Simulation summary

- zinc-blende cadmium sulphide: PBEsol cell volume V 196.8 Å³, number of atoms in the cell 8
- RuNi2Ga (Fm-3m): PBE volume of the conventional unit cell (16 atoms) 201.1 Å³
- PtZr6Br15 (Im-3m): r2SCAN+rVV10 unit cell volume 1252 Å³, number of atoms in the cell 44
- tetragonal lanthanum oxytelluride (La2O2Te) (#139): HSE06 cell volume 223.0 Å³, number of formula units Z 2
- tetragonal AuCu2PSe4 (#121): r2SCANh volume of the conventional unit cell (Z = 2) 344.3 Å³
- cubic HfCo3 (#221): PBE volume of the unit cell 51.84 Å³, number of atoms in the cell 4
- orthorhombic tin monoxide (SnO) (#31): PET-OMat-S+D3(BJ) (machine-learned potential) unit cell volume (4 atoms) 72.31 Å³
- Ba24HfMo7O48 (P1): r2SCAN unit cell volume (80 atoms) 1307 Å³
- orthorhombic CsSmGeSe4 (#19): HSE06+D3 unit cell volume (28 atoms) 830.5 Å³
- K2LiScBr6 (I4/m): PET-OMat-S+D3(BJ) (machine-learned potential) unit cell volume 576.1 Å³, number of formula units Z 2
- tetragonal PbBi2Te4 (#119): PBE unit cell volume (Z = 2) 518.0 Å³, volume per atom 37.00 Å³
- orthorhombic SrCaZnP2 (#36): r2SCAN unit cell volume (20 atoms) 467.3 Å³
- Sn2Hf4C3Ge3 (P3m1): rev-vdW-DF2 cell volume V 242.9 Å³, number of atoms in the cell 12, volume per atom 20.24 Å³
- tetragonal Lu3Ga4Al5 (#123): r2SCAN unit cell volume 215.3 Å³, number of atoms in the cell 12
- hexagonal Li2Ca2SbBi (#187): rVV10 unit cell volume (6 atoms) 153.7 Å³
- orthorhombic Li4SnO4 (#63): PBEsol volume of the conventional unit cell 377.8 Å³, number of atoms in the cell 36
- rhombohedral HfSi2N4 (#160): PET-MAD-S 1.6 (machine-learned potential) unit-cell volume (hexagonal axes, 42 atoms) 422.3 Å³, volume per atom 10.05 Å³
- tetragonal Pb2HfO4 (#135): PBEsol unit cell volume 499.5 Å³, number of atoms in the cell 28
- rhombohedral Sn3Ge3P8 (#166): MACE-MPA-0 (machine-learned potential) cell volume V (hexagonal axes) 924.4 Å³, number of atoms in the cell 42
- orthorhombic La3Mn4Sn4 (#71): r2SCAN volume of the unit cell (Z = 2) 546.0 Å³, volume per atom 24.82 Å³
- monoclinic InGa3Al2P6 (#5): PBEsol volume of the conventional unit cell 504.8 Å³, number of atoms in the cell 24
- trigonal TiWVC3 (#156): HSE12s cell volume 57.17 Å³, number of formula units Z 1
- cubic cobalt (Co) (#225): r2SCAN conventional cell volume (4 atoms) 43.26 Å³
- monoclinic Pd8Sn2Bi (#12): PBEsol volume of the unit cell 363.7 Å³, number of atoms in the cell 22
- LiAlO2 (P3m1): r2SCAN cell volume 40.26 Å³, number of atoms in the cell 4
- monoclinic BaCaPtO3 (#12): r2SCAN+rVV10 unit cell volume 365.3 Å³, number of atoms in the cell 24
- cubic Sr6Sn2NF (#225): PBE conventional cell volume (40 atoms) 1158 Å³
- cinnabar-type mercury telluride: PBEsol unit cell volume 179.0 Å³, number of formula units Z 3
- Nb9Cu (R-3m): PBEsol volume of the conventional unit cell (hexagonal axes, 30 atoms) 510.3 Å³, volume per atom 17.01 Å³
- rhombohedral Nb2CoAl3 (#166): MACE-MPA-0 (machine-learned potential) unit cell volume (hexagonal axes, 18 atoms) 271.8 Å³
- CuAu-I ordered InGaAs2 (P-4m2): SevenNet-l3i5 (machine-learned potential) unit cell volume 106.8 Å³, number of formula units Z 1, volume per atom 26.70 Å³
- hexagonal Mn3Ir4Ga (#187): r2SCAN cell volume (Z = 1) 112.2 Å³, volume per atom 14.02 Å³